Calculated properties

Task: estimate the PET-OMAD-S (machine-learned potential) result for tetragonal HfCd in P4/nmm, #129.
Answer: unit-cell volume 82.66 Å³ and number of formula units Z 2

Task: estimate the HISS result for BaCa2Zn2 in Cmmm.
Answer: cell volume (10 atoms) 350.8 Å³

Task: estimate the LAK result for tetragonal Ba₂SiP₄ in I4̄2d, #122.
Answer: unit-cell volume (Z = 4) 749.6 Å³ and volume per atom 26.77 Å³

Q: What does MACE-MPA-0 (machine-learned potential) give for monoclinic Au₃Fe in C2/m, #12?
A: The unit cell volume (Z = 2) is 134.1 Å³.

Task: estimate the PET-OMat-S (machine-learned potential) result for monoclinic Co₂Pt₄Ni₃ in C2/m, #12.
Answer: cell volume 237.9 Å³ and number of atoms in the cell 18

Q: What does MS1 give for Al4PAs2Sb in Pmm2?
A: The cell volume V is 192.2 Å³ and the number of formula units Z is 1.

Q: What does HSE06 give for orthorhombic Sc₄CSeS₂ in Cmmm, #65?
A: The unit-cell volume (Z = 2) is 270.7 Å³.

Q: What does PET-OMat-S (machine-learned potential) give for trigonal MgCuO₂ in P3m1, #156?
A: The unit cell volume (12 atoms) is 135.2 Å³.

Q: What does r²SCAN+rVV10 give for MgIn2Te4 in R-3m?
A: The cell volume V (hexagonal axes) is 717.4 Å³ and the number of formula units Z is 3.

Task: estimate the MACE-MPA-0 (machine-learned potential) result for B-vanadium pentoxide in C2/c, #15.
Answer: conventional cell volume (Z = 4) 304.3 Å³

Q: What does r2SCAN give for tetragonal LiNi₄O₅ in I4/m, #87?
A: The unit cell volume (20 atoms) is 174.2 Å³ and the volume per atom is 8.710 Å³.

Q: What does WC give for body-centered cubic strontium?
A: The volume of the unit cell is 98.37 Å³ and the number of atoms in the cell is 2.